RhPd2Sn4 (No. 166)
functional: DFT-r2SCAN
worst-axis ρ0λ: 23.9 ×10⁻¹⁶ Ω m²

La2Cu4GaGe3 (No. 115)
functional: DFT-r2SCAN
worst-axis ρ0λ: 22.7 ×10⁻¹⁶ Ω m²

Ca3Zn2 (No. 71)
functional: DFT-r2SCAN
worst-axis ρ0λ: 46.5 ×10⁻¹⁶ Ω m²

ScAu2Zn3 (No. 191)
functional: DFT-r2SCAN
worst-axis ρ0λ: 30.8 ×10⁻¹⁶ Ω m²

Pd5Bi (No. 67)
functional: DFT-r2SCAN
worst-axis ρ0λ: 18.1 ×10⁻¹⁶ Ω m²

Y2Pt3AgGa4 (No. 115)
functional: DFT-r2SCAN
worst-axis ρ0λ: 37.9 ×10⁻¹⁶ Ω m²

ZrIn2Sb (P4mm)
functional: DFT-r2SCAN
worst-axis ρ0λ: 18.4 ×10⁻¹⁶ Ω m²

HfNb5C6 (No. 12)
functional: DFT-r2SCAN
worst-axis ρ0λ: 11.5 ×10⁻¹⁶ Ω m²

Zr3Zn4Ga2 (No. 12)
functional: DFT-r2SCAN
worst-axis ρ0λ: 24.4 ×10⁻¹⁶ Ω m²

ordered Sr1.5Ca1.5Au2 (No. 38)
functional: DFT-r2SCAN
worst-axis ρ0λ: 26.9 ×10⁻¹⁶ Ω m²

BaCa4Si3 (No. 123)
functional: DFT-r2SCAN
worst-axis ρ0λ: 166 ×10⁻¹⁶ Ω m²

ScAg3Zn8 (No. 156)
functional: DFT-r2SCAN
worst-axis ρ0λ: 20.5 ×10⁻¹⁶ Ω m²

Ti2RhPd (P4/mmm)
functional: DFT-r2SCAN
worst-axis ρ0λ: 20.6 ×10⁻¹⁶ Ω m²

Ta5MoMn4 (No. 123)
functional: DFT-r2SCAN
worst-axis ρ0λ: 22.3 ×10⁻¹⁶ Ω m²

MnCo5 (No. 189)
functional: DFT-r2SCAN
worst-axis ρ0λ: 9.77 ×10⁻¹⁶ Ω m²
degree of spin polarization of the current: 69 %

Mg3Ag3AuZn2 (No. 189)
functional: DFT-r2SCAN
worst-axis ρ0λ: 15.7 ×10⁻¹⁶ Ω m²